With r²SCAN, we obtain for Cs8Au5At (I-4) a mean Bader charge (Cs) of 0.71 e, a mean Bader charge (Au) of -0.98 e and a mean Bader charge (At) of -0.80 e. With r²SCAN, we obtain for CrRh4Zn3 (Pmmm, no. 47) a field gradient Vzz (Cr) of -0.49 ×10²¹ V/m², a field gradient's asymmetry (Cr) of 0.75, a quadrupole coupling size (Cr) of 1.78 MHz and a highest NQR line (Cr) of 0.971 MHz.